First-principles data

* CuMgO2 (Cm, #8): PBE net magnetic moment 0.2 μB/atom
* zinc(II) bromide (R-3m, #166): r²SCAN+D4 net magnetic moment 0.0 μB/atom
* Ba3Ti2O7 (I4/mmm): r2SCAN net magnetic moment 0.0 μB/atom
* Fe3Ni2 (C2/m, #12), (110) slab, 3.8 Å thick film: PBEsol net magnetic moment 2.0 μB/atom
* Br6N2TaTl (Cm, #8): r²SCAN+rVV10 net magnetic moment 0.0 μB/atom
* Mn3S3·2H2O (C2, #5): r²SCAN+rVV10 net magnetic moment 0.0 μB/atom
* AgCsSe (P4/nmm, #129): r2SCAN net magnetic moment 0.0 μB/atom
* K2MoO6Ti (R3m, #160): r2SCAN net magnetic moment 0.0 μB/atom
* CaThGe3 (Cmcm): r2SCAN net magnetic moment 0.0 μB/atom
* Na2Se3Ti (C2/m, #12): HSE06+D3 net magnetic moment 0.0 μB/atom
* VOCl (Pmmn): r²SCAN+U net magnetic moment 0.0 μB/atom
* Na2MgGe5 (I-42d): r2SCAN net magnetic moment 0.0 μB/atom
* AuCs3O4Pd (P1, #1): r²SCAN+rVV10 net magnetic moment 0.0 μB/atom
* BBe2SiZr2 (Pmmn, #59): r2SCAN net magnetic moment 0.0 μB/atom
* F3Ge (P21/m, #11): PBE0 net magnetic moment 0.0 μB/atom
* Hg2CuTi-type CoGaTi2: r2SCAN net magnetic moment 0.5 μB/atom
* BaBiPo2Te (P21/m, #11): rev-vdW-DF2 net magnetic moment 0.0 μB/atom
* rhodium(III) oxide hydroxide (Pnnm, #58): PBE+D3 net magnetic moment 0.0 μB/atom
* layered lithium cobalt dioxide (R-3m, #166): PBE net magnetic moment 0.0 μB/atom
* C4CaLu (C2/m, #12): r2SCAN net magnetic moment 0.0 μB/atom
* HgNi (Pm-3m, #221): r2SCAN net magnetic moment 0.0 μB/atom
* CaYPd6 (P63/mmc): r2SCAN net magnetic moment 0.0 μB/atom
* BiO6SbTi (P312, #149): r2SCAN net magnetic moment 0.0 μB/atom
* BeCaH6Os (R3m, #160): PBE net magnetic moment 0.0 μB/atom